formula & space group & system & functional & remark & result \\
\hline
(0 1 1)-oriented Ga$_{3}$BO$_{6}$ surface & Pnma & - & DFT-r2SCAN & - & surface ionization potential (IP) 7.3 eV \\
SrCu2B2O6 & I4/mcm & neutral F interstitial, 44-atom cell & HISS & not the ground state; doubtful & calculated largest E$_{g}$ near the Fermi energy 1.992 eV \\
Ca2LuRuO6 & P21/c & at 300 K & DFT-r2SCAN & - & lattice contribution to the thermal conductivity parallel to a 3.9 W/(m K); LTC along the b-axis 3.9 W/(m K); κ$_{L}$ along c 3.9 W/(m K) \\
In$_{3}$Ag$_{8}$Sb & R3m & - & DFT-r2SCAN & - & E$_{form}$ 0.1 eV atom⁻¹ \\
(01-12)-oriented Mo$_{6}$CaS$_{8}$ surface & R-3 & top layer a half-occupied layer of S, then Mo & DFT-r2SCAN & - & half the trace of the surface stress tensor (tensile positive) 0.5 N/m \\
CaIrNi & C2/m & neutral Ni vacancy, 36-atom cell & r2SCAN+rVV10 & - & density of states N(E) averaged over approximately E$_{F}$ ± 0.4 eV 0.674 states/eV per atom \\
scandium dioxide & C2/m & at 300 K & DFT-r2SCAN & - & 50% thermal conductivity accumulation frequency 148 1/cm; 90% thermal conductivity accumulation frequency 313 1/cm \\
ordered Ba$_{0.75}$Ca$_{0.25}$S & Pmma & - & optB88-vdW & - & calculated E$_{gap}$ 2.2 eV \\
Cu$_{4}$AgLi$_{5}$ & Cmmm & -0.75% uniaxial strain along [100] & DFT-PBEsol & - & wavenumber of the lowest-lying optical phonon at the Brillouin zone centre (negative if imaginary) 59.01 1/cm \\
hafnium trisulfide & Cmcm & Se substituting for S (SeS), site 8g at 0.2 0.91 0.25 & r2SCAN+rVV10 with HSE06 band edges & - & E(0/-2) - E$_{VBM}$ 1.67 eV; E$_{CBM}$ - E(0/-2) 0.12 eV \\
PdNb$_{2}$Se$_{6}$ & P2$_{1}$/c & - & r2SCAN+rVV10 & - & interlayer sliding barrier 1.25 meV/Å^2; sliding barrier ΔE$_{slide}$ (larger value if there are two inequivalent gaps) 1.25 meV/Å^2 \\
TaF$_{3}$Cl & Pm-3m & - & DFT (LDA) & - & compression modulus 174 GPa \\